When NaK7O4 [P-43m] is calculated with PET-OMAD-S (machine-learned potential), the unit-cell volume is 244.3 Å³ and the number of formula units Z is 1.

When LaCo4Ni [Cmmm] is calculated with MACE-MPA-0 (machine-learned potential), the unit-cell volume (12 atoms) is 175.0 Å³.

When Ti2HfC2 [R-3m] is calculated with PBEsol, the unit-cell volume (hexagonal axes, Z = 3) is 192.4 Å³.

We ran HSE06 on Au4Ag4Sn [I4/mmm] and found that its unit-cell volume is 326.8 Å³, its number of atoms in the cell is 18 and its volume per atom is 18.16 Å³.

When ScLa3 [Imm2] is calculated with PBEsol, the unit-cell volume (Z = 2) is 253.1 Å³.

We ran r2SCAN+U on NbFe9O16 [P3m1] and found that its unit-cell volume (26 atoms) is 286.5 Å³.

We ran r2SCAN on Al3Au9Sr2 [C2/c] and found that its unit-cell volume (56 atoms) is 1100 Å³.

When In2Ti3Hf3 [Pmm2] is calculated with PBEsol, the unit-cell volume is 155.4 Å³ and the number of formula units Z is 1.

We ran PBEsol on CoAgS2 [C2/m] (remark: doubtful: it relaxed to a cell whose proportions differ from the given one's by over 8%) and found that its unit-cell volume is 132.3 Å³ and its number of formula units Z is 2.

We ran MACE-MPA-0 (machine-learned potential) on FeNi3 [I4/mmm] and found that its unit-cell volume is 89.40 Å³, its number of atoms in the cell is 8 and its volume per atom is 11.18 Å³.

When La2Si2As2P3H [P21] is calculated with PBEsol, the unit-cell volume is 817.6 Å³ and the number of atoms in the cell is 40.

We ran HSEsol on AuPdCa2 [Cmmm] and found that its unit-cell volume (Z = 2) is 178.3 Å³.

When half-Heusler SnCoTi is calculated with r2SCAN+rVV10, the unit-cell volume is 206.6 Å³ and the number of atoms in the cell is 12.

We ran LDA on Mg2OS [I-42d] and found that its unit-cell volume is 253.1 Å³, its number of formula units Z is 4 and its volume per atom is 15.82 Å³.

When BVS4 [I-4] is calculated with PBEsol, the unit-cell volume is 231.8 Å³, the number of formula units Z is 2 and the volume per atom is 19.31 Å³.

When Ga3Co2La3 [C2/m] is calculated with PBEsol, the unit-cell volume is 335.4 Å³ and the number of atoms in the cell is 16.

When Ga5N2PSbAs [Cm] is calculated with PBEsol, the unit-cell volume (20 atoms) is 353.9 Å³.

We ran PET-OMat-S (machine-learned potential) on MoZrK2O6 [P4/mmm] and found that its unit-cell volume is 136.2 Å³ and its number of formula units Z is 1.

When NiPtCu8 [P4/m] is calculated with r2SCAN, the unit-cell volume is 117.7 Å³ and the number of formula units Z is 1.

We ran HSE06 on Ba(VO)2F8·H2O [Fdd2] and found that its unit-cell volume (Z = 8) is 2509 Å³.

We ran r2SCAN+U on Ru2VO6 [P21/c] and found that its unit-cell volume is 367.2 Å³ and its number of formula units Z is 4.

When LiCoMnO4 [Imma] is calculated with r2SCAN+U, the unit-cell volume (Z = 4) is 259.6 Å³.

When In3Zn3Pt2PdZr3 [Imm2] is calculated with HSE06, the unit-cell volume is 429.6 Å³ and the number of atoms in the cell is 24.

We ran r2SCAN+rVV10 on AcRbS2 [R-3m] and found that its unit-cell volume (hexagonal axes, 12 atoms) is 389.8 Å³.